HSE06+SOC gives hole-type charge carriers in barium lanthanum silver sulfide Ba$_{2}$LaAg$_{5}$S$_{6}$ in C2/m a thermoelectric power at 600 K and a carrier density of 1e+18 cm⁻³ of 623 μV/K, a thermoelectric power at 600 K and a carrier density of 1e+19 cm⁻³ of 426 μV/K, a thermoelectric power at 600 K and a carrier density of 1e+20 cm⁻³ of 238 μV/K and a thermoelectric power at 600 K and a carrier density of 1e+21 cm⁻³ of 100 μV/K.
DFT-r2SCAN gives the Y-Rh-Au compound Y$_{6}$RhAu$_{5}$ in Immm a closest Y–Rh contact distance of 3.03 Å and a closest Y–Au contact distance of 3.06 Å.
r2SCAN+SOC gives hole-type charge carriers in In$_{5}$As$_{3}$S$_{3}$ in Pmm2 (remark: The undoped crystal's own electrons and holes change the coefficient by 10 μV/K or more up to 10¹⁸ per cm³ at 900 K, and the second set's often at heavier doping and lower temperature too. Those values hang on the gap, and on giving electrons and holes the same relaxation time. r2SCAN usually makes a gap too narrow. HSE06 gives these bands a gap of 0.98 eV) a thermoelectric power at 600 K and a carrier density of 1e+18 cm⁻³ of 501 μV/K, a thermoelectric power at 600 K and a carrier density of 1e+19 cm⁻³ of 305 μV/K, a thermoelectric power at 600 K and a carrier density of 1e+20 cm⁻³ of 119 μV/K and a thermoelectric power at 600 K and a carrier density of 1e+21 cm⁻³ of 55 μV/K.
DFT-r2SCAN predicts that ordered Hg$_{0.5}$Zn$_{0.5}$S in Pna2$_{1}$ has a dimensionless Fröhlich coupling strength for electrons of 0.579, a polaron binding energy for electrons of 16 meV, a polaron effective mass m*$_{p}$ (electron) of 0.13 m_0, a Fröhlich electron-phonon coupling parameter for holes of 1.45, a binding energy of the hole polaron of 40 meV and a polaron-renormalized hole effective mass of 1.2 m_0.
PBEsol+DMFT predicts that Nb4AuSiC2 in P-6m2 has a long-time d-shell moment in the paramagnet (maximum over sites) of 0.083 μB and a maximum equal-time d-shell moment of 1.694 μB.
DFT-HSE06 gives CdZnAlIn3O8 in R3m a largest normal-mode wavenumber at the simulation cell's Brillouin-zone center of 689.6 1/cm.
DFT-r2SCAN predicts that W2Rh5Ir in Amm2 (remark: metallic, and in good metals electrons carry most of the heat) has a bulk modulus divided by modulus of rigidity of 2.07, a longitudinal wave velocity of 5.81 km s⁻¹, a transverse acoustic velocity of 3.15 km s⁻¹, a Debye-averaged speed of sound of 3.52 km s⁻¹, a θ$_{D}$ of 433 K and a κ$_{min}$ of 1.2 W m⁻¹ K⁻¹.
r2SCAN+rVV10 gives the lanthanum selenide La$_{2}$Se$_{3}$ in R$\bar{3}$c a Bader partial charge averaged over La sites of 1.89 e and a Bader partial charge averaged over Se sites of -1.26 e.